{"compound": "ZnInON", "space_group": "Pca21", "method": "derived from AMSET without the carriers' screening of phonons (r2SCAN's bands fitted to HSE06's, with spin-orbit coupling), and from the phonons' Boltzmann equation (r2SCAN+rVV10)", "figure of merit zT at 300 K and optimal hole doping, with κl from first principles": 0.0096}